According to r2SCAN meta-GGA, GaLaCa2N (Cmmm, No. 65) has a volume of the conventional unit cell of 238.2 Å³ and a number of atoms in the cell of 10.
At the RPBE level, SnAg3 (Pm-3m, No. 221) shows a conventional cell volume (Z = 1) of 80.45 Å³ and a volume per atom of 20.11 Å³.
At the r2SCAN meta-GGA level, Sr3Pd4As4 (Immm) shows a unit-cell volume of 479.2 Å³ and a number of atoms in the cell of 22.
At the r2SCAN meta-GGA level, SnSiO4 (Cmmm, No. 65) shows a unit cell volume of 118.6 Å³ and a number of formula units Z of 2.
At the r2SCAN meta-GGA level, AlCo4Fe3 (P4/mmm, No. 123) shows a unit-cell volume of 91.28 Å³ and a number of atoms in the cell of 8.
At the DFT (PBE) level, Mn2PdPt (P4/mmm) shows a volume of the conventional unit cell (Z = 1) of 58.40 Å³.
According to SevenNet-l3i5 (machine-learned potential), AgZr4Mg (P4/mmm, No. 123) has a volume of the conventional unit cell (6 atoms) of 133.4 Å³.
At the MACE-MPA-0 (machine-learned potential) level, Co2Ni2Ru3 (C2/m, No. 12) shows a volume of the conventional unit cell (14 atoms) of 173.4 Å³.
According to r2SCAN+rVV10, Bi2Ca4O (P21/m, No. 11) has a volume of the conventional unit cell of 400.8 Å³ and a number of formula units Z of 2.
According to PET-OMat-S (machine-learned potential), Co4BC (I422, No. 97) has a volume of the unit cell (Z = 2) of 102.5 Å³.
According to r2SCAN+U, FeB2O4 (P21/c, No. 14) has a unit-cell volume of 453.6 Å³ and a number of atoms in the cell of 56.
According to HSE06 hybrid DFT, GaAu2AlBa (I-4m2, No. 119) has a unit cell volume of 234.1 Å³ and a number of atoms in the cell of 10.
At the r2SCAN meta-GGA level, IrTl2Li2O6 (C2/m, No. 12) shows a volume of the unit cell (Z = 2) of 286.0 Å³.
At the DFT (PBE) level, ErFeSi (Pnma) shows a cell volume V of 195.4 Å³, a number of atoms in the cell of 12 and a volume per atom of 16.28 Å³.
According to r2SCAN meta-GGA, GaCuF6 (R-3, No. 148) has a conventional cell volume (hexagonal axes) of 266.6 Å³ and a number of formula units Z of 3.
At the DFT (PBEsol) level, Pd7Co (Fm-3m, No. 225) shows a cell volume (Z = 4) of 453.8 Å³ and a volume per atom of 14.18 Å³.
At the MACE-MPA-0 (machine-learned potential) level, SnInScSiO7 (P1, No. 1) shows a unit-cell volume (11 atoms) of 148.3 Å³.
According to HSE06+D3, SCl8 (P1) has a unit-cell volume (9 atoms) of 263.2 Å³.
According to HSE06 hybrid DFT, SnMg6SiNF (F-43m, No. 216) has a unit-cell volume of 656.6 Å³ and a number of formula units Z of 4.
According to r2SCAN meta-GGA, moganite (SiO2) has a unit-cell volume of 455.3 Å³ and a number of atoms in the cell of 36.
According to r2SCAN+U, Co2Pm5O12 (C2/m, No. 12) has a conventional cell volume (Z = 2) of 516.8 Å³.
According to r2SCAN+SOC, Ag2KFrTe2 (P-3m1, No. 164) has a unit cell volume of 212.0 Å³, a number of atoms in the cell of 6 and a volume per atom of 35.33 Å³.
According to r2SCAN meta-GGA, SnThSe3 (P21/m, No. 11) has a unit-cell volume of 286.7 Å³ and a number of atoms in the cell of 10.
According to GFN1-xTB (tight binding), Sn3Si (P-4m2, No. 115) has a volume of the conventional unit cell of 122.5 Å³, a number of formula units Z of 1 and a volume per atom of 30.64 Å³.